Computed values

Within HSE, ZnCdTi2O6 (R3) ((1,1) superlattice) is found to have a heat of formation of -2.45 eV atom⁻¹.
Within the study of doping limits (r²SCAN, against HSE06's band edges), chalcopyrite CdSiSb2 is found to have an E_pin(p-type) − E_VBM of -0.04 eV and an n-type doping limit (E_CBM − EF) of 0.19 eV.
Within r²SCAN+rVV10, CsAgHfSe3 (P2_1/m) is found to have a mean Bader basin volume V_Bader of Cs of 36.7 Å³, a mean Bader basin volume V_Bader of Ag of 19.5 Å³, a mean Bader basin volume V_Bader of Hf of 13.4 Å³ and a mean Bader basin volume V_Bader of Se of 32.7 Å³.
Within vdW-DF3-opt2, YPd2Al3 (P6/mmm) is found to have a frequency of the lowest Γ-point optical mode (negative values denote imaginary frequencies) of 107.0 cm-1.
Cs3Sr2Cl7 (I4/mmm) was studied in r²SCAN+rVV10, where its conduction-band effective mass equals 0.46 m_0.
Ag2In2SeS3 (Pm) was studied in LAK (remark: doubtful: it includes the strain energy of another functional's geometry), where its ΔE_mix vs. Pmn21 AgInS2 and Pmn21 AgInSe2 equals -0.155 meV per atom.
Within r²SCAN+rVV10, COS (R3m) is found to have an electric field gradient Vzz at C of -3.91 ×10²¹ V/m², an asymmetry parameter of the electric field gradient at C of 0.00, an electric field gradient Vzz at O of 3.44 ×10²¹ V/m², an asymmetry parameter of the electric field gradient at O of 0.00, an O quadrupolar coupling magnitude of 2.13 MHz and a highest O NQR frequency of 0.639 MHz.
Within optB88-vdW, AtBr2Cl (Cmc21) is found to have a heat of formation of -0.52 eV atom⁻¹.